First-principles data

BaAgCuF6 (C2)
functional: r²SCAN+U
number of electrons in occupied 2p states per F atom: 5.7
F 2p-band center vs. VBM (occupied states): -2.74 eV

orthorhombic cesium monofluorophosphate (Cs₂PO₃F) (Pnma)
functional: DFT-r2SCAN
number of electrons in occupied 2p states per F atom: 5.6
F 2p-band center vs. VBM (occupied states): -5.24 eV

trigonal Li₂ZnS₂ (P3m1)
functional: DFT-r2SCAN
number of electrons in occupied 3d states per Zn atom: 10
Zn 3d-band center vs. VBM (occupied states): -6.15 eV
number of electrons in occupied 3p states per S atom: 5.3
S 3p-band center vs. VBM (occupied states): -1.95 eV

Ca2Pd3PtGe4 (P-4m2)
functional: DFT-r2SCAN
number of electrons in occupied 4p states per Ge atom: 3.0
barycentre of the filled part of the Ge 4p band referenced to the Fermi energy: -3.43 eV

rhombohedral Ni₂Pt₃ (R3̄m)
functional: DFT-r2SCAN
number of electrons in occupied 3d states per Ni atom: 8.7
barycentre of the filled part of the Ni 3d band referenced to the Fermi energy: -2.45 eV
number of electrons in occupied 5d states per Pt atom: 9.0
barycentre of the filled part of the Pt 5d band referenced to the Fermi energy: -3.72 eV

Pd5PtAg4 (P4/mmm)
functional: DFT-r2SCAN
number of electrons in occupied 4d states per Pd atom: 9.4
barycentre of the filled part of the Pd 4d band referenced to the Fermi energy: -2.18 eV
number of electrons in occupied 5d states per Pt atom: 9.0
barycentre of the filled part of the Pt 5d band referenced to the Fermi energy: -3.05 eV
number of electrons in occupied 4d states per Ag atom: 9.8
barycentre of the filled part of the Ag 4d band referenced to the Fermi energy: -4.32 eV

hexagonal MnIr₃ (P6₃/mmc)
functional: DFT-r2SCAN
number of electrons in occupied 3d states per Mn atom: 5.6
barycentre of the filled part of the Mn 3d band referenced to the Fermi energy: -2.84 eV
number of electrons in occupied 5d states per Ir atom: 7.9
barycentre of the filled part of the Ir 5d band referenced to the Fermi energy: -3.70 eV

cubic Rb₆VCl₈ (Fm3̄m)
functional: r²SCAN+U+rVV10
number of electrons in occupied 4p states per Rb atom: 6.0
Rb 4p-band center vs. VBM (occupied states): -10.76 eV
number of electrons in occupied 3d states per V atom: 3.6
V 3d-band center vs. VBM (occupied states): -0.70 eV
number of electrons in occupied 3p states per Cl atom: 5.7
Cl 3p-band center vs. VBM (occupied states): -3.09 eV

trigonal CaAu₆Bi₂ (P3m1)
functional: DFT-r2SCAN
number of electrons in occupied 5d states per Au atom: 9.8
barycentre of the filled part of the Au 5d band referenced to the Fermi energy: -4.33 eV
number of electrons in occupied 6s states per Bi atom: 2.0
barycentre of the filled part of the Bi 6s band referenced to the Fermi energy: -10.80 eV
number of electrons in occupied 6p states per Bi atom: 3.4
barycentre of the filled part of the Bi 6p band referenced to the Fermi energy: -2.98 eV

Ti4Ni3Pt2 (C2/m)
functional: DFT-r2SCAN
number of electrons in occupied 3d states per Ti atom: 2.9
barycentre of the filled part of the Ti 3d band referenced to the Fermi energy: -2.21 eV
number of electrons in occupied 3d states per Ni atom: 8.8
barycentre of the filled part of the Ni 3d band referenced to the Fermi energy: -2.08 eV
number of electrons in occupied 5d states per Pt atom: 8.9
barycentre of the filled part of the Pt 5d band referenced to the Fermi energy: -4.43 eV

NiSbO2Cl (P21/m)
functional: r²SCAN+U+rVV10
number of electrons in occupied 2p states per O atom: 5.1
O 2p-band center vs. VBM (occupied states): -3.91 eV
number of electrons in occupied 3p states per Cl atom: 5.6
Cl 3p-band center vs. VBM (occupied states): -2.45 eV

orthorhombic Mg₂NiPdGa₄ (Amm2)
functional: DFT-r2SCAN
number of electrons in occupied 3d states per Ni atom: 8.9
barycentre of the filled part of the Ni 3d band referenced to the Fermi energy: -2.05 eV
number of electrons in occupied 4d states per Pd atom: 9.4
barycentre of the filled part of the Pd 4d band referenced to the Fermi energy: -3.97 eV
number of electrons in occupied 4s states per Ga atom: 1.2
barycentre of the filled part of the Ga 4s band referenced to the Fermi energy: -6.58 eV